At the r2SCAN+D3(BJ)-ATM level, BeK4P2 [#166] shows an εs of 7.6.
According to r2SCAN and r2SCAN+rVV10, K2Se2 (potassium diselenide) [#189] has an εs of 5.5.
According to r²SCAN, cubic BZO ([110]–[001] shear strain: +4.5%) (remark: doubtful: two programs disagree under PBEsol) has an εs of 56.9. Experiment gives unstrained BaZrO3 (cubic perovskite, Pm-3m) a static permittivity of 43.
According to r2SCAN+U, with HSE06's ε∞, CaCu3O12Sn4 [#204] has an εs of 18.9.